When Ta3Se2 (I4/mmm) is calculated with optB86b-vdW, the formation energy per atom is -0.51 eV atom⁻¹. We ran r2SCAN+rVV10 on C14H9IN4O2 (P-1) and found that its formation energy per atom is 0.05 eV atom⁻¹. We ran r2SCAN+rVV10 on C4H14MnN8O6 (P-1) and found that its formation energy per atom is -0.54 eV atom⁻¹. We ran r2SCAN+U on CrHf2O6 (P-1) and found that its formation energy per atom is -3.16 eV atom⁻¹. As measured, K5As4 (C2/m) has a formation enthalpy of -0.5213 eV/atom (298 K). We ran r2SCAN+rVV10 on K5As4 (P-1) and found that its formation energy per atom is -0.49 eV atom⁻¹. When NaKH2 (R3m) is calculated with RPA@r2SCAN, the formation energy per atom is -0.22 eV atom⁻¹. We ran HSE06 on Sc5AsO4 (Immm) and found that its formation energy per atom is -2.44 eV atom⁻¹. When YInTe2 (P6_3/mmc) is calculated with r2SCAN+rVV10, the formation energy per atom is -1.14 eV atom⁻¹. When NiAuSn2 (P-3m1) is calculated with r²SCAN, the formation energy per atom is -0.20 eV atom⁻¹. When Pt3Ge4 (R-3m) is calculated with r²SCAN, the formation energy per atom is -0.37 eV atom⁻¹. We ran HSEsol on chalcopyrite CuAlS2 (I-42d) and found that its formation energy per atom is -1.00 eV atom⁻¹. When Y4PdSn3 (Pmm2) is calculated with r²SCAN, the formation energy per atom is -0.83 eV atom⁻¹. When RbSbO2 (C2/c) is calculated with r²SCAN, the formation energy per atom is -1.63 eV atom⁻¹. We ran r2SCAN+rVV10 on RbTl2LaI6 (R3) and found that its formation energy per atom is -1.29 eV atom⁻¹. We ran r2SCAN+rVV10 on Tl3USn2Se6 (C2/m) and found that its formation energy per atom is -0.76 eV atom⁻¹. We ran HSE06 on Nb4WMo5 (P4/mmm) (remark: doubtful: it includes the strain energy of another functional's geometry) and found that its formation energy per atom is -0.12 eV atom⁻¹.